First-principles data

| Crystal | Space group | System | Method | Remark | Result | measured |
|---|---|---|---|---|---|---|
| (112̄6) ErMg₃Ni₈ surface | R3m | treated as non-magnetic | DFT-r2SCAN | - | surface energy 1.84 J/m² | - |
| Ti₂Ir | Cmcm | - | DFT-r2SCAN | - | unscreened free-carrier plasma energy ħω_p 3.51 eV; smallest principal Drude plasma energy ħω_p 2.59 eV; lowest volume plasmon energy Ep 13.85 eV; solar absorptance of an opaque sample 41 %; visible light transmittance of a 10 nm film 17 %; width of the hyperbolic frequency range 0.00 eV | - |
| SrCaZnSbAs | Cmc2₁ | - | r²SCAN with spin–orbit coupling | The undoped crystal's own electrons and holes change the coefficient by 10 μV/K or more up to 10¹⁸ per cm³ at 900 K, and the second set's often at heavier doping and lower temperature too. Those values hang on the gap, and on giving electrons and holes the same relaxation time. r2SCAN usually makes a gap too narrow. HSE06 gives these bands a gap of 0.83 eV | thermoelectric power of the undoped crystal at 600 K -22 uV/K; thermoelectric power of the undoped crystal at 900 K -30 uV/K | - |
| KLu₅Se₈ | C2/m | - | r²SCAN+rVV10 | - | ΔE(VB1–VB2) 0.01 eV | - |
| PrBC | P2₁2₁2₁ | - | DFT-r2SCAN | - | mean Bader atomic volume of praseodymium 20.0 Å^3; mean Bader atomic volume of boron 7.9 Å^3; mean Bader atomic volume of carbon 17.5 Å^3 | - |
| cubic lithium sulfide (110)/cubic barium oxide (100) heterojunction | - | - | r²SCAN+rVV10 with HSE06 band edges | - | valence band discontinuity ΔEv (positive if higher in Li₂S) 0.207 eV; conduction band discontinuity ΔEc (positive if higher in Li₂S) 1.30 eV | - |
| orthorhombic silver copper sulfide (110)/tetragonal copper indium sulfide (110) heterojunction | - | - | r²SCAN+rVV10 with HSE06 band edges | - | valence band discontinuity ΔEv (positive if higher in AgCuS) 0.35 eV; conduction band discontinuity ΔEc (positive if higher in AgCuS) 0.29 eV | - |
| ZnTiO3 | Cmc21 | - | DFT-r2SCAN | - | E_form -2.60 eV per atom | ZnTiO3 (R-3): formation enthalpy -2.681 eV/atom (298 K) |
| C₂H₈Cl₂MnN₄O₂ | Iba2 | - | r²SCAN+rVV10 | - | B/G ratio 2.31; vl 4.11 km/s; transverse wave speed cT 2.15 km/s; vm 2.41 km/s; Debye temperature (ΘD) 327 K; minimum lattice thermal conductivity 0.97 W/m-K | - |
| AgMgF₃ | R3̄c | - | DFT-r2SCAN | - | basal-plane hole effective mass 4.6 m₀; hole effective mass along the c axis 21 m₀ | - |
| ZnGaON | Pmc21 | (010) surface, ending in O over Ga, from the bulk band edges | DFT-HSE06 | - | surface electron affinity 3.78 eV | - |
| Li₂(NH₃)₈Te₂ | P1̄ | - | r²SCAN+rVV10 | - | N 2p orbital occupancy per atom 4.4; normalized first moment of the occupied N 2p projected density of states about the VBM -6.05 eV; H 1s orbital occupancy per atom 0.5; normalized first moment of the occupied H 1s projected density of states about the VBM -7.71 eV; Te 5s orbital occupancy per atom 1.9; normalized first moment of the occupied Te 5s projected density of states about the VBM -9.97 eV | - |
| Mn₅GaSe₈ | F4̄3m | - | DFT-r2SCAN | - | magnetization μ_0M (r2SCAN) 0.45 T | - |
| (NF₄)(BF₄) | Pbcm | - | r²SCAN+rVV10 | - | avg. Bader charge (B) 2.52 e; avg. Bader charge (N) 1.43 e; avg. Bader charge (F) -0.49 e | - |
| Mg₈GeSb | P4mm | - | vdW-DF-cx | - | theoretical density 2.71 g/cm^3; formation energy with respect to competing phases 52 meV per atom; DOS(EF) 0.26 per eV per atom | - |
| CeCo5P3 | Pnma | - | DFT-r2SCAN | - | atomic volume 12.4 Å³ per atom | - |
| Sr₅NbN₄F₂ | Amm2 | - | DFT-r2SCAN | - | mean Bader atomic volume of strontium 19.2 Å^3; mean Bader atomic volume of niobium 12.6 Å^3; mean Bader atomic volume of nitrogen 20.0 Å^3; mean Bader atomic volume of fluorine 15.4 Å^3 | - |
| ScGaZnO₄ | R3m | (0001)-plane biaxial strain: -0.75% | DFT-PBEsol | - | softest optical mode frequency at q = 0 (negative if unstable) 99.48 1/cm; orientationally averaged electronic relative permittivity εr,∞ 4.442; zero-frequency electronic refractive index (directional average) 2.107; birefringence Δn (ne − no) -0.019 | - |
| cubic cesium hexachloroplumbate(IV) (110)/cubic silicon(110) junction, lattice match 2 | - | - | r²SCAN+rVV10 | - | ideal work of separation (W_sep) 1.29 J/m²; minimum distance across the interface d_min 2.10 Å; interfacial dipole 1.03 eV | - |
| C₄H₃BrN₂ | P2₁/c | at 3 GPa | rVV10 | - | conduction-band effective mass 3.56 m₀ | - |
| V2Si | Pnma | - | DFT-r2SCAN | - | mean Bader atomic volume of vanadium 11.1 Å^3; mean Bader atomic volume of silicon 17.7 Å^3 | - |
| Mg₂Al₂Se₄S | P3̄m1 | 300 K | r²SCAN+rVV10 | - | size of cubic forces relative to harmonic forces in per cent for classical thermal motion 19; 100 × τ_4ph⁻¹/τ_total⁻¹ for heat-carrying modes 8; percentage of κ_lat carried by phonon coherences 3 | - |
| SmNiGe₂ | Cmcm | - | DFT-r2SCAN | - | (ρλ)_max (worst transport axis) 23.8 ×10⁻¹⁶ Ω m² | - |
| PdPt2CoNi | P4mm | - | DFT-r2SCAN | - | electronic DOS in a window of about ±0.4 eV centered on the Fermi energy 0.964 states/eV per atom; spin polarisation in the vicinity of the Fermi level -56.23 %; largest atomic spin magnetic moment 2.148 μB | - |
| AlVPd₂ | P4/mmm | - | HISS | - | atomic volume 14.0 Å³ per atom | - |
| Cu₂MgSiSe₄ | Pmn2₁ | - | DFT-r2SCAN | - | energy above the convex hull 14 meV per atom; cohesive energy 3.68 eV per atom; theoretical density 4.68 g/cm^3 | density 4.676 g/cm³ (orthorhombic, single crystal, calculated from X-ray cell) |
| CdZnTe₂ | Cm | Cdᵢ, growth conditions most conducive to defect formation | r²SCAN+rVV10 with HSE06 band edges | - | formation energy (charge +2, Fermi level at VBM) -0.07 eV; formation energy (charge +1, Fermi level at VBM) 0.99 eV; formation energy (charge 0, Fermi level at VBM) 2.28 eV; formation energy (charge -1, Fermi level at VBM) 4.83 eV | - |
| Ti₂Nb₂MoCo₃ | P4mm | SL with (m, n) = (2, 2) | DFT-PBEsol | - | magnetic moment 0.29 μ_B/atom | - |
| CaY₂ZrO₆ | R3 | 600 K | DFT-r2SCAN | - | 50% quantile of the κL-weighted phonon frequency distribution 64 1/cm; 90% quantile of the κL-weighted phonon frequency distribution 164 1/cm | - |
| Y₆GaTe₃S₂ | C2/m | - | r²SCAN+rVV10 | - | N(EF) including spin-orbit coupling 0.39 per eV per atom | - |
| Rb₂NaTaSe₄ | Fddd | - | r²SCAN+rVV10 | - | E_form -1.19 eV per atom | - |
| YB₆ | Pm3̄m | dilute O_B | DFT-r2SCAN | - | dissolution energy at saturation 4.27 eV; volume difference relative to the pure host 3.0 Å³ per solute atom; maximum binding energy between the solute and a neighbouring vacancy 2.12 eV | - |